Simulation summary

- As₃Mg₂Sr₂ (C2/m): r2SCAN+rVV10 elastic constant (C11) 103 GPa, elastic constant (C12) 23.5 GPa, elastic constant (C13) 22.5 GPa, elastic constant (C22) 103 GPa, elastic constant (C23) 31.4 GPa, elastic constant (C33) 95.8 GPa
- AlO₆TeY (P3̄1c): r²SCAN isochoric specific heat at 298 K 0.465 J/(g K)
- CdCu₂GeS₂Te₂ (Ama2), +2.4% (100) biaxial strain: MACE-MPA-0 (machine-learned potential) energy relative to the unstrained cell 6.990 meV/atom, mean in-plane stress, positive in tension 1.839 GPa
- Fr2Mn3Cl8 (C2/m): r2SCAN+U+rVV10 shifted to the HSE06 gap refractive index at long wavelengths 1.70, electronic permittivity 2.88, refractive index at 589 nm 1.72, birefringence at long wavelengths 0.010, birefringence at 589 nm 0.010, Abbe number 42
- B₄WY (Pbam), (010) face, top layer B, then B and Y, from the bulk band edges: r²SCAN surface ionization energy 4.5 eV
- 1T-titanium disulfide, +4.5% shear deformation between [11̄00] and [112̄0]: r2SCAN+D3(BJ) mean distance to the nearest neighbour 2.396 Å, shortest distance from S to its first shell of neighbours 2.396 Å, longest distance from S to its first shell of neighbours 2.437 Å
- Hf3ZrNi2 (Fmm2): r²SCAN elastic constant (C44) 11.9 GPa, elastic constant (C55) 17.2 GPa, elastic constant (C66) 36.7 GPa
- Ba₂GaScTe₅ (Cmc2₁): HSE electronic permittivity 7.54, refractive index 2.75, birefringence 0.194, reflectance below the gap 0.217, electronic polarisability 50.4 Å³ per formula unit
- Y2SiCl2 (P-3m1), at 300 K: r2SCAN+rVV10 lattice thermal conductivity within one 100 nm grain (a) 7.7 W/(m K), lattice thermal conductivity within one 100 nm grain (b) 7.7 W/(m K), lattice thermal conductivity within one 100 nm grain (c) 0.74 W/(m K)
- Co₃K₂S₄ (Fddd): r²SCAN energy above hull 28 meV/atom, cohesive energy 3.89 eV/atom, density 3.45 g/cm³
- OTi₄ (Pm3̄m): r²SCAN resistivity at 300 K 28 μΩ cm
- KBC9N3F5 (P21/c): r²SCAN electrons per atom (filled shells, K 3p) 6.0, band centre from the valence band top (filled shells, K 3p) -11.62 eV, electrons per atom (filled shells, B 2p) 2.2, band centre from the valence band top (filled shells, B 2p) -5.68 eV, electrons per atom (filled shells, C 2p) 2.4, band centre from the valence band top (filled shells, C 2p) -4.92 eV
- FeSbTe (P21/c): rev-vdW-DF2 energy of formation -0.1 eV per atom
- Au₄SiSr (Cmcm): HSE calculated band gap 0.0 eV
- Br₆LiPu₂ (P3̄1m): r2SCAN+rVV10 nearest neighbours (Li–Br) 2.80 Å, nearest neighbours (Pu–Br) 2.94 Å
- praseodymium aluminate (Pm3̄m): r²SCAN mean electron mass 0.42 electron masses
- HfO₈P₂Sr (C2/c): r²SCAN field gradient Vzz (Sr) -3.19 ×10²¹ V/m², field gradient's asymmetry (Sr) 0.73, quadrupole coupling size (Sr) 23.5 MHz, highest NQR line (Sr) 3.75 MHz, field gradient Vzz (Hf) -20.0 ×10²¹ V/m², field gradient's asymmetry (Hf) 0.39
- CoNi₂PtRu₂ (P4mm): GGA-PBEsol energy of formation 0.1 eV per atom
- Y5Sb4Se (I4/mmm): r2SCAN+rVV10 energy of formation -1.5 eV per atom
- Ca₃Sb₄Zn₂ (C2/m): r2SCAN+rVV10 states at the Fermi level 0.16 per eV per atom
- Mo3Al4 (I4/mmm), on the lattice of Fe3Al4: AM05 calculated band gap 0.0 eV
- CuO₁₆W₄Zn₃ (P2): r²SCAN (remark: elastically unstable) elastic constant (C46) -29.2 GPa
- Cl₇Sb₂Tl (P1̄): r2SCAN+rVV10 energy above hull 3 meV/atom, cohesive energy 2.84 eV/atom, density 3.99 g/cm³, formation energy with spin-orbit coupling -1.102 eV/atom
- orthorhombic-I hafnium oxide, oxygen 1s core state: HSE binding energy from the valence band top 526.50 eV
- palladium(II) fluoride (P2₁/c): r2SCAN+rVV10 and r2SCAN electron Frohlich coupling 0.579, electron polaron binding 36 meV, electron polaron mass 2.0 m_e, mean longitudinal polar phonon 63 meV
- stillwellite-type AsBBaO₅, neutral vacancy on the boron sublattice, B-rich conditions: r²SCAN defect formation energy 8.8 eV
- F₄FrNbNiO₂ (C2): r2SCAN+U sizes of spin moments (with spin-orbit coupling, Ni) 1.74 μB
- chalcopyrite zinc silicon phosphide (I4̄2d), under biaxial strain of +1.5% in the (001) plane, other dimensions fixed: PBEsol+D3(BJ) calculated smallest direct gap 1.159 eV [measured: unstrained ZnSiP2 (I-42d): smallest direct gap = 2.96 eV (298 K)]
- Cs₂Np₂Se₆U (C2/m): r2SCAN+rVV10 energy above hull 0.0 meV/atom, cohesive energy 4.79 eV/atom, density 6.07 g/cm³, formation energy with spin-orbit coupling -1.700 eV/atom
- Be₃Se₄Zn (R3m): HSE energy of formation -0.9 eV per atom
- SeTe₂Ti₃ (R32): HSE volume 19 Å³ per atom
- Ba4Ir3TaO12 (R-3m): r²SCAN electron density of states mass 0.99 m_e, effective density of conduction states at 300 K 2.5e+19 per cm³, distance to the next conduction band 1.94 eV, hole mass 2.4 m_e, hole density of states mass 4.7 m_e, effective density of valence states at 300 K 2.6e+20 per cm³